* Cs₃Pr₂PmS₆ (C2/m, #12), small hole polaron: r2SCAN+rVV10 polaron self-trapping energy 0.08 eV, level position above the VBM 0.48 eV, structural distortion energy ΔE_dist 0.40 eV
* theta-aluminum(III) oxide (C2/m, #12), self-trapped electron polaron: r2SCAN (remark: no self-trapped carrier was found) polaron self-trapping energy 0.00 eV
* C8H4F3N (P21/c), self-trapped electron: r2SCAN+rVV10 polaron self-trapping energy 0.37 eV, energy level below the conduction band minimum 0.78 eV, structural distortion energy ΔE_dist 0.41 eV
* indium monophosphide, self-trapped electron polaron: r2SCAN+rVV10 (remark: no self-trapped carrier was found) polaron self-trapping energy 0.00 eV
* YCuSe₂ (P2/m, #10), small hole polaron: r2SCAN (remark: no self-trapped carrier was found) polaron self-trapping energy 0.00 eV
* caesium hexafluorozirconate (P3̄m1, #164), small hole polaron: r2SCAN polaron self-trapping energy 1.92 eV, level position above the VBM 4.76 eV, structural distortion energy ΔE_dist 2.84 eV
* Ag₂CdSnSeS₃ (Cm, #8), small hole polaron: r2SCAN+rVV10 (remark: no self-trapped carrier was found) polaron self-trapping energy 0.00 eV
* LaSbS₂Br₂ (P2₁/c, #14), small hole polaron: r2SCAN+rVV10 polaron self-trapping energy 0.19 eV, level position above the VBM 0.77 eV, structural distortion energy ΔE_dist 0.58 eV
* CdSbP (C2), self-trapped hole: r2SCAN+rVV10 (remark: no self-trapped carrier was found) polaron self-trapping energy 0.00 eV
* L-antimony(III) oxide fluoride, small hole polaron: r2SCAN+rVV10 polaron self-trapping energy 0.21 eV, level position above the VBM 1.28 eV, structural distortion energy ΔE_dist 1.07 eV, hopping barrier 0.15 eV
* MgZnS2 (P-4m2), self-trapped electron: r2SCAN (remark: no self-trapped carrier was found) polaron self-trapping energy 0.00 eV
* MgCuP (Pnma, #62), self-trapped electron polaron: r2SCAN (remark: no self-trapped carrier was found) polaron self-trapping energy 0.00 eV